Simulation summary

compound	space group	method	result
Rb$_3$LiCr$_2$Br$_9$	P-3m1	r2SCAN+U+rVV10	formation energy relative to the convex hull 35 meV/atom; mass density 4.22 g/cm^3
RbYSi$_2$O$_6$	C2/c	r2SCAN	formation energy relative to the convex hull 22 meV/atom; cohesion energy 6.26 eV per atom; mass density 4.00 g/cm^3
LiBC2O4F2	Cmcm	r2SCAN	formation energy relative to the convex hull 82 meV/atom; cohesion energy 5.63 eV per atom; mass density 2.11 g/cm^3
Zn3GeF8	Cm	r2SCAN	formation energy relative to the convex hull 109 meV/atom; cohesion energy 3.67 eV per atom; mass density 3.82 g/cm^3
Ba2ThF8	#139	r2SCAN	formation energy relative to the convex hull 44 meV/atom; cohesion energy 5.84 eV per atom; mass density 4.84 g/cm^3; formation enthalpy with spin-orbit coupling -4.286 eV per atom
Rb$_3$B$_6$O$_{10}$Br	R3m	r2SCAN	formation energy relative to the convex hull 4 meV/atom; cohesion energy 5.98 eV per atom; mass density 3.36 g/cm^3
MgGa$_2$Se$_4$	I-42m	r2SCAN+rVV10	formation energy relative to the convex hull 17 meV/atom; cohesion energy 3.58 eV per atom; mass density 4.58 g/cm^3
KPu$_2$S$_3$	P6$_3$/mmc	r2SCAN+rVV10	formation energy relative to the convex hull 35 meV/atom; cohesion energy 4.93 eV per atom; mass density 6.84 g/cm^3; formation enthalpy with spin-orbit coupling -1.974 eV per atom